DFT results

TiFeNiAl intermetallic in F-43m was studied in mBEEF, where its unit-cell volume (16 atoms) equals 197.0 Å³.
palladium aluminum gallium arsenide (Pd10AlGaAs2) in I4/mmm was studied in r²SCAN, where its unit-cell volume (28 atoms) equals 430.2 Å³.